First-principles data

1. MgGaAlGe in R3m, #160: r2SCAN meta-GGA unscreened Drude plasma frequency ħω_p 5.25 eV, lowest bare plasma energy over all polarisations 2.83 eV, lowest bulk plasmon energy 14.23 eV, solar absorptance αs (opaque) 45 %, luminous transmittance T_lum for a 10 nm thin film 22 %, hyperbolic spectral bandwidth Δ(ħω) 0.54 eV
2. InAl3N2P2 in Cm, #8: r2SCAN meta-GGA minimum optical phonon frequency ω_min at the Γ point (imaginary modes negative) 60.21 1/cm
3. Ge2SnTe4 in P-1, #2, point defect Bi_Ge, 1 in every 10 substituted: SG4 density of states within about 0.4 eV of the Fermi energy 0.397 states/eV per atom
4. silver gallium selenide (AgGaSe2) in Ibam, #72: r²SCANh computed VBM–CBM gap 2.1 eV; vs experiment: AgGaSe2 (I-42d): band gap 1.83 eV (direct)
5. K(110) bonded to SrO-terminated SrTiO3(001): r²SCAN+rVV10 with HSE06 band edges electron injection barrier 0.32 eV
6. amorphous Ge–Si–Se (31 at.% Ge, 35 at.% Si and 34 at.% Se): r²SCAN+rVV10 (remark: a learned potential made the glass) site-averaged Ge Born charge 0.66 e, site-averaged Se Born charge -1.67 e, site-averaged Si Born charge 1.08 e
7. Y2Zr2O5S2 in I4/mmm, #139: r2SCAN meta-GGA electric field gradient Vzz at S -0.77 ×10²¹ V/m², quadrupole asymmetry parameter for sulfur 0.00, magnitude of e²qQ/h at the S site 1.28 MHz, highest S NQR frequency 0.642 MHz
8. HgCdO2 in C2/m, O vacancy: DD-RSH-CAM (remark: further charges may be stable; The perfect crystal gains by a distortion that a defect or a carrier set off in another calculation, so it is probably unstable at 0 K, and these numbers are for the undistorted form) (+/0) CTL above the VBM 1.60 eV, (+/0) CTL below the CBM 1.27 eV
9. TaNi8Rh6 in P-1, #2: r2SCAN meta-GGA plasma frequency ωp 3.15 eV, rms electron group velocity at EF 2.23 ×10⁵ m/s, resistivity–mean free path product (ρλ) 13.0 ×10⁻¹⁶ Ω m², minimum unscreened plasma frequency 2.91 eV, maximum plasma frequency 3.44 eV, resistivity × MFP along the best axis 11.4 ×10⁻¹⁶ Ω m²
10. La4N3F in Cmmm, #65, (201) facet: RPBE (remark: on (201), next to La and N) activation barrier Ea for dissociating gaseous N2 on the surface, calculated with the RPBE functional 1.05 eV, RPBE transition-state energy for N2 dissociation 1.05 eV
11. HfGe2F8 in C2/m, #12: r²SCAN+rVV10 formation energy relative to the convex hull 76 meV/atom, cohesive energy per atom 5.00 eV per atom, density 4.80 g/cm^3, ΔEf with SOC -3.006 eV per atom
12. TiTa2S6 in C2/m, #12: r²SCAN+rVV10 reflectance trough wavelength 390 nm, reflectivity at the bottom of the spectral dip 18 %
13. C12H6O3 in C2/c, #15: r²SCAN+rVV10 formation energy relative to the convex hull 368 meV/atom, cohesive energy per atom 5.57 eV per atom, density 1.64 g/cm^3
14. FrWF6 in C2/c, #15: r²SCAN+U formation enthalpy -2.9 eV per atom
15. Y3RhGa3Ge2 in P-62m, #189: r2SCAN meta-GGA Re(ε) at 633 nm 8.6, absorptive part ε2 of the complex permittivity for 633 nm light 22
16. NbPtGe in P-6m2, neutral Nb vacancy, 36-atom cell, from the pure elements: PET-OMat-S (machine-learned potential) defect formation energy 0.5 eV